Computed values

Q: What does r²SCAN give for Sc2ZrNi4Ge2Si2 (space group No. 71)?
A: The abs. cross section per particle volume (small sphere in water, 400–700 nm) is 14 μm²/μm³ and the abs. cross section per particle volume (small sphere in water, 700–1350 nm) is 5.0 μm²/μm³.

Q: What does r²SCAN give for Ti2RhIn (space group P4/mmm)?
A: The abs. cross section per particle volume (small sphere in water, 400–700 nm) is 11 μm²/μm³ and the abs. cross section per particle volume (small sphere in water, 700–1350 nm) is 3.7 μm²/μm³.

Task: estimate the r²SCAN result for Y2Cu5Zn5 (space group No. 47).
Answer: abs. cross section per particle volume (small sphere in water, 400–700 nm) 31 μm²/μm³ and abs. cross section per particle volume (small sphere in water, 700–1350 nm) 3.4 μm²/μm³

Task: estimate the r²SCAN result for CaNbRh2 (space group No. 123).
Answer: abs. cross section per particle volume (small sphere in water, 400–700 nm) 12 μm²/μm³ and abs. cross section per particle volume (small sphere in water, 700–1350 nm) 5.3 μm²/μm³